DFT results

[r²SCAN] Co4TiZn3 (I4/mmm) (remark: metallic, and in good metals electrons carry most of the heat): K/G = 1.67, longitudinal sound velocity = 5.52 km s⁻¹, speed of sound (transverse waves) = 3.19 km s⁻¹, average acoustic velocity = 3.54 km s⁻¹, TD = 459 K, theoretical minimum κL = 1.3 W/(m K)
[r²SCAN] Al2Au3Zn2 (C2/m) (remark: metallic, and in good metals electrons carry most of the heat): K/G = 4.21, longitudinal sound velocity = 3.74 km s⁻¹, speed of sound (transverse waves) = 1.59 km s⁻¹, average acoustic velocity = 1.79 km s⁻¹, TD = 208 K, theoretical minimum κL = 0.58 W/(m K)
[r²SCAN] Ag3Ca3P2Si (P-62m) (remark: metallic, and in good metals electrons carry most of the heat): K/G = 1.72, longitudinal sound velocity = 5.09 km s⁻¹, speed of sound (transverse waves) = 2.92 km s⁻¹, average acoustic velocity = 3.24 km s⁻¹, TD = 355 K, theoretical minimum κL = 0.82 W/(m K)
[r²SCAN] IrO12P3Ta (P1): K/G = 1.47, longitudinal sound velocity = 5.04 km s⁻¹, speed of sound (transverse waves) = 3.01 km s⁻¹, average acoustic velocity = 3.33 km s⁻¹, TD = 418 K, theoretical minimum κL = 1.1 W/(m K)
[r²SCAN] AlLa2Pd6 (P-3m1) (remark: metallic, and in good metals electrons carry most of the heat): K/G = 2.95, longitudinal sound velocity = 4.28 km s⁻¹, speed of sound (transverse waves) = 2.07 km s⁻¹, average acoustic velocity = 2.32 km s⁻¹, TD = 259 K, theoretical minimum κL = 0.66 W/(m K)
[r²SCAN] CuAuZnAl (F-43m) (remark: metallic, and in good metals electrons carry most of the heat): K/G = 5.12, longitudinal sound velocity = 4.15 km s⁻¹, speed of sound (transverse waves) = 1.63 km s⁻¹, average acoustic velocity = 1.85 km s⁻¹, TD = 227 K, theoretical minimum κL = 0.70 W/(m K)
[r²SCAN] Mg7Mn (P-6m2) (remark: metallic, and in good metals electrons carry most of the heat): K/G = 1.51, longitudinal sound velocity = 6.04 km s⁻¹, speed of sound (transverse waves) = 3.58 km s⁻¹, average acoustic velocity = 3.96 km s⁻¹, TD = 425 K, theoretical minimum κL = 0.95 W/(m K)
[r²SCAN] In5Zn2Zr4 (P2/m) (remark: metallic, and in good metals electrons carry most of the heat): K/G = 1.67, longitudinal sound velocity = 4.77 km s⁻¹, speed of sound (transverse waves) = 2.75 km s⁻¹, average acoustic velocity = 3.05 km s⁻¹, TD = 330 K, theoretical minimum κL = 0.75 W/(m K)
[r²SCAN+rVV10] CI5Y4 (C2/m) (remark: metallic, and in good metals electrons carry most of the heat): K/G = 1.37, longitudinal sound velocity = 3.38 km s⁻¹, speed of sound (transverse waves) = 2.06 km s⁻¹, average acoustic velocity = 2.27 km s⁻¹, TD = 217 K, theoretical minimum κL = 0.43 W/(m K)
[r²SCAN+rVV10] ErCo(CN)6·4H2O (Cmcm): K/G = 2.79, longitudinal sound velocity = 5.14 km s⁻¹, speed of sound (transverse waves) = 2.53 km s⁻¹, average acoustic velocity = 2.84 km s⁻¹, TD = 375 K, theoretical minimum κL = 1.1 W/(m K)
[r²SCAN] O6PuRb5 (C2/m): K/G = 1.99, longitudinal sound velocity = 3.39 km s⁻¹, speed of sound (transverse waves) = 1.86 km s⁻¹, average acoustic velocity = 2.07 km s⁻¹, TD = 226 K, theoretical minimum κL = 0.53 W/(m K)
[r²SCAN] TlBa2(OH)7 (C2/c): K/G = 2.67, longitudinal sound velocity = 3.67 km s⁻¹, speed of sound (transverse waves) = 1.83 km s⁻¹, average acoustic velocity = 2.06 km s⁻¹, TD = 268 K, theoretical minimum κL = 0.78 W/(m K)
[r²SCAN] AlC2GaMo4 (P-6m2) (remark: metallic, and in good metals electrons carry most of the heat): K/G = 1.77, longitudinal sound velocity = 6.70 km s⁻¹, speed of sound (transverse waves) = 3.80 km s⁻¹, average acoustic velocity = 4.23 km s⁻¹, TD = 532 K, theoretical minimum κL = 1.4 W/(m K)
[r²SCAN] ordered MgIn0.5Al0.5 (P4/mmm) (remark: metallic, and in good metals electrons carry most of the heat): K/G = 1.98, longitudinal sound velocity = 4.84 km s⁻¹, speed of sound (transverse waves) = 2.66 km s⁻¹, average acoustic velocity = 2.96 km s⁻¹, TD = 321 K, theoretical minimum κL = 0.75 W/(m K)
[r²SCAN] AgAlAuSc (F-43m) (remark: metallic, and in good metals electrons carry most of the heat): K/G = 3.77, longitudinal sound velocity = 4.23 km s⁻¹, speed of sound (transverse waves) = 1.87 km s⁻¹, average acoustic velocity = 2.11 km s⁻¹, TD = 242 K, theoretical minimum κL = 0.66 W/(m K)
[r²SCAN] Ge2NiPtSr (I-4m2) (remark: metallic, and in good metals electrons carry most of the heat): K/G = 2.47, longitudinal sound velocity = 3.81 km s⁻¹, speed of sound (transverse waves) = 1.95 km s⁻¹, average acoustic velocity = 2.19 km s⁻¹, TD = 244 K, theoretical minimum κL = 0.60 W/(m K)
[r²SCAN] Sr3IrSn3 (C2/m) (remark: metallic, and in good metals electrons carry most of the heat): K/G = 1.93, longitudinal sound velocity = 3.51 km s⁻¹, speed of sound (transverse waves) = 1.94 km s⁻¹, average acoustic velocity = 2.17 km s⁻¹, TD = 207 K, theoretical minimum κL = 0.42 W/(m K)
[r²SCAN+rVV10] Pd2TiTe3 (P21/m) (remark: metallic, and in good metals electrons carry most of the heat): K/G = 2.33, longitudinal sound velocity = 2.75 km s⁻¹, speed of sound (transverse waves) = 1.44 km s⁻¹, average acoustic velocity = 1.61 km s⁻¹, TD = 165 K, theoretical minimum κL = 0.37 W/(m K)
[r²SCAN] BSi3Ti5 (P6_3/mcm) (remark: metallic, and in good metals electrons carry most of the heat): K/G = 1.32, longitudinal sound velocity = 8.53 km s⁻¹, speed of sound (transverse waves) = 5.24 km s⁻¹, average acoustic velocity = 5.78 km s⁻¹, TD = 715 K, theoretical minimum κL = 1.8 W/(m K)
[r²SCAN] HfRhCu (Cmcm) (remark: metallic, and in good metals electrons carry most of the heat): K/G = 3.13, longitudinal sound velocity = 4.59 km s⁻¹, speed of sound (transverse waves) = 2.17 km s⁻¹, average acoustic velocity = 2.44 km s⁻¹, TD = 290 K, theoretical minimum κL = 0.79 W/(m K)
[r²SCAN] FeNi4Pt3 (Immm) (remark: metallic, and in good metals electrons carry most of the heat): K/G = 2.36, longitudinal sound velocity = 4.98 km s⁻¹, speed of sound (transverse waves) = 2.59 km s⁻¹, average acoustic velocity = 2.90 km s⁻¹, TD = 370 K, theoretical minimum κL = 1.0 W/(m K)
[r²SCAN] Pb3AlF9·H2O (P-1): K/G = 2.47, longitudinal sound velocity = 3.57 km s⁻¹, speed of sound (transverse waves) = 1.83 km s⁻¹, average acoustic velocity = 2.05 km s⁻¹, TD = 260 K, theoretical minimum κL = 0.73 W/(m K)
[r²SCAN] BRh3Zr (Pm-3m) (remark: metallic, and in good metals electrons carry most of the heat): K/G = 2.24, longitudinal sound velocity = 6.19 km s⁻¹, speed of sound (transverse waves) = 3.28 km s⁻¹, average acoustic velocity = 3.66 km s⁻¹, TD = 454 K, theoretical minimum κL = 1.2 W/(m K)
[r²SCAN] Ag4Al3La2Sn (P-4m2) (remark: metallic, and in good metals electrons carry most of the heat): K/G = 2.53, longitudinal sound velocity = 4.23 km s⁻¹, speed of sound (transverse waves) = 2.15 km s⁻¹, average acoustic velocity = 2.41 km s⁻¹, TD = 256 K, theoretical minimum κL = 0.60 W/(m K)